Q: What does DFT (PBE) give for betaII-Li3VO4?
A: The cell volume (Z = 2) is 173.8 Å³ and the volume per atom is 10.86 Å³.

Q: What does r2SCAN+rVV10 give for orthorhombic Ge2Si3Se5 [Immm, No. 71]?
A: The unit-cell volume is 481.8 Å³ and the number of formula units Z is 2.

Q: What does r2SCAN meta-GGA give for monoclinic Ra2CoNi4Si4 [C2/m, No. 12]?
A: The conventional cell volume is 416.9 Å³ and the number of formula units Z is 2.

Q: What does r2SCAN meta-GGA give for cation-ordered orthorhombic ZnTiN2?
A: The volume of the unit cell (Z = 4) is 192.1 Å³.

Q: What does r2SCAN+rVV10 give for tetragonal Ti3WIr2 [P4/mmm, No. 123]?
A: The unit-cell volume is 90.21 Å³ and the number of atoms in the cell is 6.

Task: estimate the MACE-MPA-0 (machine-learned potential) result for tetragonal Zr2SnGeO8 [I-42m, No. 121].
Answer: volume of the conventional unit cell 270.5 Å³ and number of formula units Z 2

Task: estimate the r2SCAN+rVV10 result for orthorhombic Bi9Te [Pmma, No. 51].
Answer: unit-cell volume 692.4 Å³, number of atoms in the cell 20 and volume per atom 34.62 Å³

Q: What does Hartree-Fock give for cubic Ba2AlTaO6 [Fm-3m, No. 225]?
A: The conventional cell volume is 513.6 Å³, the number of atoms in the cell is 40 and the volume per atom is 12.84 Å³.

Q: What does PET-OMat-S (machine-learned potential) give for Ba2SrGe6 [Immm]?
A: The cell volume is 559.9 Å³ and the number of atoms in the cell is 18.

Q: What does r2SCAN meta-GGA give for tetragonal HfH [P4/nmm, No. 129]?
A: The cell volume V is 49.88 Å³, the number of formula units Z is 2 and the volume per atom is 12.47 Å³.

Task: estimate the DFT (PBEsol) result for triclinic Sr2Ni2SbAsN [P1, No. 1].
Answer: cell volume (7 atoms) 137.6 Å³ and volume per atom 19.65 Å³

Q: What does r2SCAN meta-GGA give for orthorhombic Ca3ZnAl4O10 [Pca2_1, No. 29]?
A: The volume of the unit cell is 917.3 Å³ and the number of formula units Z is 4.